Simulation summary

[DFT (r2SCAN)] RbLiSO3·2H2O [Cm, no. 8]: hole mass parallel to the c-axis = 1.8 m0
[DFT (r2SCAN)] Sr3Sc2(SeO3)6 [R-3c]: hole eff. mass (ab plane) = 23 m0, hole mass parallel to the c-axis = 27 m0
[DFT (r2SCAN)] AgCaO8W2 [P-1, no. 2]: effective hole mass 7° away from the [10−1] direction = 0.33 m0, effective hole mass 7° away from the [101] direction = 1.8 m0, hole effective mass at 2° from the normal to the ac plane = 10 m0
[DFT (r2SCAN)] ThZrF8 [P21/c]: hole effective mass along a = 6.7 m0, effective hole mass parallel to b = 12 m0
[DFT (r2SCAN)] HfNa2S2Se [C2/m, no. 12]: hole effective mass at 4° from the normal to the bc plane = 0.52 m0, effective hole mass parallel to b = 0.91 m0, hole effective mass at 4° from the c axis = 1.9 m0
[DFT (r2SCAN)] Cs2H6Mn [P63mc, no. 186]: hole eff. mass (ab plane) = 7.9 m0, hole mass parallel to the c-axis = 8.7 m0
[DFT (r2SCAN)] H5OsPu [Cmcm, no. 63]: hole effective mass along a = 5.5 m0, hole mass parallel to the c-axis = 29 m0
[DFT (r2SCAN)] Bi4FeS7 [C2/m, no. 12]: effective hole mass parallel to b = 9.5 m0
[r²SCAN+U] Ba5ClCo5O13 [C2/m, no. 12]: effective hole mass parallel to b = 9.5 m0, hole effective mass along a = 18 m0
[DFT (r2SCAN)] AgEuMo2O8 [I-4, no. 82]: hole eff. mass (ab plane) = 8.4 m0, hole mass parallel to the c-axis = 26 m0
[r²SCAN+rVV10] Ba4Bi3KO [I4/mcm, no. 140]: hole eff. mass (ab plane) = 2.3 m0, hole mass parallel to the c-axis = 14 m0
[DFT (r2SCAN)] ErO4P [I41/amd, no. 141]: hole eff. mass (ab plane) = 2.3 m0, hole mass parallel to the c-axis = 8.1 m0